Calculated properties

A (110)-oriented surface of Ta2NbWC4 [P4mm, tetragonal] (11.1 Å film) was studied in HSEsol (remark: doubtful: it includes the strain energy of another functional's geometry), where its surface energy equals 1.74 J/m².
Sn5Te6 [C2/m, monoclinic] (temperature: 300) was studied in Boltzmann equation in r2SCAN (remark: without scattering by electrons; metallic, and in good metals electrons carry most of the heat; the lattice part leaves out scattering by electrons, so may be too high), where its average lattice thermal conductivity at 300 K (r2SCAN) equals 1.12 W m⁻¹ K⁻¹, its lattice thermal conductivity along the least conductive direction at 300 K (BTE, r2SCAN) equals 0.93 W m⁻¹ K⁻¹ and its max-to-min anisotropy ratio of the phonon thermal conductivity at 300 K from r²SCAN BTE calculations equals 1.51.
Ba2BiCoO5 [Cmc21] was studied in r2SCAN+U shifted to the HSE06 gap, where its calculated offset of the absorption onset above the band gap equals 0.00 eV, its optical absorption edge at 10 μm⁻¹ (direct transitions only) equals 2.65 eV, its α_direct at λ = 589 nm equals 0.00 per μm and its ideal PCE at 0.5 μm absorber thickness (direct transitions only) equals 9.7 %.
Within r2SCAN+rVV10, the orthorhombic Sr2GeSe4(100)/tetragonal CuGaS2(110) interface is found to have a work of interfacial separation of 0.692 J/m², a minimum distance across the interface d_min of 2.42 Å and an interfacial dipole energy of -1.54 eV.
Within r2SCAN+rVV10, the cubic RuAl(110)/cubic CdS(110) interface is found to have a minimum distance across the interface d_min of 2.34 Å and an interfacial dipole energy of 0.30 eV.
Within r2SCAN with spin–orbit coupling, electrons in the conduction band of LaAg2BiS4 [P2/m, monoclinic] (remark: The undoped crystal's own electrons and holes change the coefficient by 10 μV/K or more up to 10¹⁹ per cm³ at 900 K, and the second set's often at heavier doping and lower temperature too. Those values hang on the gap, and on giving electrons and holes the same relaxation time. r2SCAN usually makes a gap too narrow. HSE06 gives these bands a gap of 1.05 eV) is found to have a Seebeck coefficient at 900 K and a carrier concentration of 1e+18 cm⁻³ of -171 μV/K, a Seebeck coefficient at 900 K and a carrier concentration of 1e+19 cm⁻³ of -404 μV/K, a Seebeck coefficient at 900 K and a carrier concentration of 1e+20 cm⁻³ of -234 μV/K and a Seebeck coefficient at 900 K and a carrier concentration of 1e+21 cm⁻³ of -80 μV/K.
Within r2SCAN with HSE06 band edges, a Li interstitial defect (Li(i)) in Sr2(NO3)(OH)3 [P-62m, hexagonal] is found to have a zero-phonon line (ZPL) for hole capture at q = 0 of 2.81 eV, a structural relaxation energy after a defect of charge 0 captures a hole of 1.47 eV, an emission peak energy for radiative hole capture in charge state 0 of 1.34 eV and a PL FWHM (300 K, hole capture, initial charge 0) of 0.99 eV.
Zr3Al2Si [Cmcm, orthorhombic] was studied in DFT-r2SCAN, where its K_0 equals 122 GPa.
spinel MnFe2O4 was studied in r2SCAN+U, where its average linear thermal expansion coefficient at 300 K equals 6.4 10⁻⁶/K, its mean CLTE, 300 K to 1000 K equals 7.8 10⁻⁶/K, its α_L (full QHA, 300 K) equals 6.5 10⁻⁶/K, its Grüneisen parameter γ at 300 K equals 1.10, its thermal pressure slope α_V·K_T at 300 K equals 3.2 MPa/K and its zero-point volume expansion equals 0.71 % of volume. In the lab, MnFe2O4 (Fd-3m) shows a linear thermal expansion coefficient of 12.5 10⁻⁶/K (298 to 1073 K).
Within DFT-r2SCAN, HfCo2Ir [P4/mmm, tetragonal] is found to have a η_Q(Hf) of 0.00, a zz component of the Co electric-field-gradient tensor in its principal axis system of 3.72 ×10²¹ V/m² and a η_Q(Co) of 0.01.
IrSnGe [F-43m, cubic] was studied in DFT-r2SCAN (remark: metallic, and in good metals electrons carry most of the heat), where its K/G equals 5.50, its longitudinal sound velocity equals 3.98 km/s, its transverse acoustic velocity equals 1.52 km/s, its average acoustic velocity equals 1.73 km/s, its Debye temperature θ_D equals 191 K and its minimum lattice contribution to the thermal conductivity equals 0.54 W m⁻¹ K⁻¹.
Within DFT-r2SCAN, a (11-20)-oriented surface of GaGeP [P3m1, trigonal] is found to have a surface ionization energy of 5.08 eV.